{"compound": "SrMn(SO4)2", "space_group": "R-3", "method": "r²SCAN+U", "phonon free energy Fph(50 K) [meV/atom]": 88, "phonon free energy Fph(100 K) [meV/atom]": 86, "phonon free energy Fph(200 K) [meV/atom]": 76, "phonon free energy Fph(298 K) [meV/atom]": 59, "phonon free energy Fph(600 K) [meV/atom]": -24, "phonon free energy Fph(1000 K) [meV/atom]": -186}
{"compound": "Cu2CdSiTe4 (001)/hexagonal MoTe2 (0001) heterointerface", "method": "r²SCAN+rVV10 with HSE06 band edges", "valence band offset (Cu2CdSiTe4 relative to MoTe2) [eV]": 0.666, "conduction band offset (Cu2CdSiTe4 relative to MoTe2) [eV]": 0.597}
{"compound": "Si (111)–Gd3Si5 interface, with Ga segregated at the interface", "method": "r²SCAN with HSE06 band edges", "remark": "this method failed its lab check; 4f levels left out", "n-type barrier height [eV]": 0.75, "p-type barrier height [eV]": 0.37}
{"compound": "CuBe2GaTe4", "space_group": "I-42m, #121", "method": "r²SCAN+rVV10", "shear modulus [GPa]": 34.3, "elastic modulus (E) [GPa]": 86.4, "Poisson's ratio σ": 0.26, "mass per unit volume [g/cm3]": 5.58, "bulk modulus [GPa]": 59.6, "universal anisotropy index (5G_V/GR + KV/KR − 6)": 0.48}
{"compound": "Ba6RhTe2I3", "space_group": "C2/m, #12", "method": "r²SCAN+rVV10", "saturation magnetic polarisation Js [T]": 0.023, "spin polarization at the Fermi level [%]": 3}
{"compound": "PbNi2F6", "space_group": "P-31m", "method": "r²SCAN+U", "mass per unit volume [g/cm3]": 5.72, "energy relative to competing phases [meV/atom]": 16}
{"compound": "HfZrRh2", "space_group": "Cmcm, #63", "method": "r²SCAN, Reuss's bound at 300 K", "Reuss bulk modulus KR at 300 K (r2SCAN) [GPa]": 175.4}
{"compound": "amorphous AlN", "system": "Nb on Al's site", "method": "hybrid DFT (HSE06)", "remark": "this method failed its lab check in oxides; a learned potential made the glass; often metastable", "standard deviation of the (0/-1) charge transition level above the VBM across sites [eV]": 0.32}
{"compound": "YAlGa", "space_group": "P-6m2, #187", "method": "PET-OMat-S (machine-learned potential)", "wavenumber of the lowest-lying optical phonon at the Brillouin zone centre (negative if imaginary) [cm⁻¹]": 80.02}
{"compound": "Sc2Zr4O8Se2S", "space_group": "P3m1, #156", "method": "r²SCAN+rVV10", "formation enthalpy [eV per atom]": -3.22}
{"compound": "LaSiP3", "space_group": "P2_1/c, #14", "system": "n-type conduction", "method": "HSE06 + spin-orbit coupling", "S at carrier concentration 1e+18 cm⁻³ and T = 600 K [μV/K]": -528, "S at carrier concentration 1e+19 cm⁻³ and T = 600 K [μV/K]": -334, "S at carrier concentration 1e+20 cm⁻³ and T = 600 K [μV/K]": -177, "S at carrier concentration 1e+21 cm⁻³ and T = 600 K [μV/K]": -97}
{"compound": "Pb4CGe3", "space_group": "P-4m2, #115", "method": "PET-OMat-S (machine-learned potential)", "remark": "without LO-TO splitting", "highest-frequency Γ mode without LO–TO splitting [cm⁻¹]": 372}
{"compound": "Li2RhSi2", "space_group": "R-3m, #166", "method": "DFT (r2SCAN)", "cell volume per atom [Å³/atom]": 12.4}
{"compound": "NaAcPb2S4", "space_group": "Cccm, #66", "method": "DFT (PBEsol)", "remark": "doubtful", "electron effective mass [mₑ]": 0.25}
{"compound": "AgGaCl4", "space_group": "I-4, #82", "method": "DFT (PBEsol)", "formation enthalpy [eV per atom]": -0.94}
{"compound": "W4MoCr5", "space_group": "P4/mmm, #123", "method": "DFT (r2SCAN)", "mean Bader basin volume V_Bader of W [Å^3]": 16.6, "mean Bader basin volume V_Bader of Mo [Å^3]": 15.6, "mean Bader basin volume V_Bader of Cr [Å^3]": 10.8}